First-principles data

formula	symmetry	case	functional	remark	b-axis κL at 300 K (r2SCAN+U, phonon BTE, one element's mass altered) [W m-1 K-1]	κph ∥ c (300 K, phonon BTE, r2SCAN+U, mass of one atomic species changed) [W m-1 K-1]
Ba2Cu(AsO4)2	C2/m	temperature: 300, mass of: Ba, mass: 87.6	Boltzmann equation in r2SCAN+U, with Ba's mass set to 87.6	without scattering by spins	2.75	2.06